NbAu$_2$ (Cmcm, #63) | DFT (PBEsol) | cell volume V (12 atoms) 203.2 Å³
BeY3PS4 (P-43m) | PET-OMat-S (machine-learned potential) | cell volume (9 atoms) 204.4 Å³
TlNO2 (P3121) | DFT (PBEsol) | unit-cell volume 192.0 Å³ | number of formula units Z 3 | volume per atom 16.00 Å³
Rb$_3$Y(IO$_3$)$_6$ (P$\bar{1}$, #2) | DFT (r2SCAN) | volume of the conventional unit cell (Z = 1) 503.2 Å³ | volume per atom 17.97 Å³
FeCo$_7$ (P$\bar{6}$m2, #187) | SevenNet-l3i5 (machine-learned potential) | unit cell volume 86.52 Å³ | number of formula units Z 1 | volume per atom 10.81 Å³
KNbO3 (Pm-3m) | hybrid DFT (HSE06) | volume of the unit cell (5 atoms) 63.05 Å³
ScAlCl6 (C2) | vdW-DF-cx | unit-cell volume 387.8 Å³ | number of atoms in the cell 16 | volume per atom 24.24 Å³
Ba$_3$SnTi$_2$O$_9$ (Amm2, #38) | TPSS | unit cell volume (30 atoms) 404.6 Å³
Li$_2$SnPbSe$_3$ (Cm, #8) | TPSS | volume of the unit cell (Z = 2) 351.0 Å³
S (P3$_1$21, #152) | DFT (LDA) | conventional cell volume (3 atoms) 63.76 Å³
La$_2$Rh$_3$Ni (R$\bar{3}$m, #166) | revTPSS | unit cell volume (hexagonal axes) 317.1 Å³ | number of formula units Z 3
K2SrP4O12 (I-4) | DFT (r2SCAN) | unit cell volume (Z = 2) 562.4 Å³
Cs4BeAs2 (R-3m) | MS2 | cell volume V (hexagonal axes) 908.6 Å³ | number of atoms in the cell 21 | volume per atom 43.27 Å³
C15 UAl$_2$ | hybrid DFT (HSE06) (remark: doubtful) | unit cell volume 465.6 Å³ | number of atoms in the cell 24
Ca$_3$In (Fm$\bar{3}$m, #225) | DFT (LDA) | cell volume (16 atoms) 470.3 Å³
W$_2$Mo$_4$Co$_3$Ru (Amm2, #38) | hybrid DFT (HSE06) | unit cell volume 284.8 Å³ | number of atoms in the cell 20
La3ZnAlSeS6 (P21) | r2SCAN+rVV10 | cell volume (24 atoms) 560.6 Å³
ScTaO$_4$ (P$\bar{4}$m2, #115) | PET-MAD-S 1.6+D3(BJ) (machine-learned potential) | volume of the conventional unit cell 62.49 Å³ | number of atoms in the cell 6
SrZrPd$_4$Ga$_4$ (P4mm, #99) | DFT (PBE) | volume of the conventional unit cell 189.0 Å³ | number of formula units Z 1 | volume per atom 18.90 Å³
NiTi2NbN5 (Cm) | DFT (r2SCAN) | unit cell volume 194.6 Å³ | number of formula units Z 2 | volume per atom 10.81 Å³
orthorhombic tridymite (SiO$_2$) (C222$_1$, #20) | AM05 | unit cell volume (Z = 8) 334.2 Å³
AlGa2 (Fd-3m) | PET-OMAD-S (machine-learned potential) | unit cell volume (24 atoms) 435.3 Å³
Sn$_4$GeTe$_5$ (I4, #79) | HISS | cell volume 628.0 Å³ | number of formula units Z 2
SrCaRh$_3$Zn (R3m, #160) | hybrid DFT (HSE06) | volume of the unit cell (hexagonal axes, 18 atoms) 331.4 Å³